DFT results

compound & theory & remark & result \\
\hline
RuSi(100) on SnO$_{2}$(100), coincidence cell 2 & r²SCAN+rVV10 & - & work of separation 2.06 J/m²; shortest distance across 1.63 Å; interface dipole -1.13 eV \\
Ti$_{8}$Se$_{3}$(001) on SiGe(110) & r²SCAN+rVV10 & this method failed a lab check: work of separation & work of separation 2.63 J/m² \\
SrMoO$_{4}$(001) on AgAuF$_{4}$(100) & r²SCAN+rVV10 & - & work of separation 0.56 J/m²; shortest distance across 2.28 Å; interface dipole -0.24 eV \\
BiPO$_{4}$(0001) on XeF$_{2}$(110) & r²SCAN+rVV10 & - & work of separation 0.34 J/m²; shortest distance across 2.52 Å; interface dipole 1.66 eV \\
MgBr$_{2}$(0001) on As$_{2}$S$_{3}$(010) & r²SCAN+rVV10 & - & work of separation 0.187 J/m²; shortest distance across 3.39 Å; interface dipole -0.0651 eV \\
KMgH$_{3}$(110) on BaSnO$_{3}$(100), coincidence cell 3 & r²SCAN+rVV10 & - & work of separation 1.59 J/m²; shortest distance across 1.75 Å; interface dipole 0.530 eV \\
Fm-3m PtIn2(111) on F-43m BeS(111)B & r²SCAN+rVV10 & this method failed a lab check: work of separation & work of separation 1.00 J/m² \\
WS$_{2}$(0001) on BaTiSi$_{3}$O$_{9}$(0001) & r²SCAN+rVV10 & - & work of separation 0.33 J/m²; shortest distance across 3.01 Å; interface dipole -0.31 eV \\
P-3m1 Ta2C(01-11) on P42/mnm GeO2(100) & r²SCAN+rVV10 & this method failed a lab check: work of separation & work of separation 2.47 J/m² \\
LaRh$_{2}$(111) on MgAu(111) & r²SCAN+rVV10 & - & work of separation 2.34 J/m²; shortest distance across 2.53 Å; contact potential -0.45 eV \\
GdGaO$_{3}$(100) on ErNiSb(110) & r²SCAN+rVV10 & - & work of separation 1.65 J/m²; shortest distance across 2.05 Å; interface dipole 0.09 eV \\
Sc$_{3}$InN(111) on TlF(001) & r²SCAN+rVV10 & this method failed a lab check: work of separation & work of separation 1.35 J/m² \\
NbSe$_{2}$(0001) on TiC(100) & r²SCAN+rVV10 & - & work of separation 0.817 J/m²; shortest distance across 2.79 Å; contact potential 1.19 eV \\
Pnma TaVO5(100) on P63/mmc K3As(10-10) & r²SCAN+rVV10 & - & work of separation 1.16 J/m²; shortest distance across 2.51 Å; interface dipole 4.01 eV \\
P31c Si3N4(10-10) on Pnma CaSnO3(001) & r²SCAN+rVV10 & - & work of separation 4.14 J/m²; shortest distance across 1.66 Å; interface dipole 4.26 eV \\
P-3m1 Ge2Sb2Te5(0001) on Fddd Sc2S3(001) & r²SCAN+rVV10 & - & work of separation 0.37 J/m²; shortest distance across 3.20 Å; interface dipole -0.27 eV \\